Simulation summary

Calculations on kyanite (Al2SiO5) (space group #2) with PET-OMat-S+D3(BJ) (machine-learned potential) yield a unit-cell volume of 296.9 Å³ and a number of formula units Z of 4.